Calculations on NpCl5 (space group I4/m, #87) with HSE06 yield a computed smallest valence-to-conduction band separation at the same k-point of 2.85 eV.
Calculations on PbZrP2O8 (space group C2/m) (on the lattice of BaZrP2O8) with rSCAN yield a computed band gap of 4.45 eV.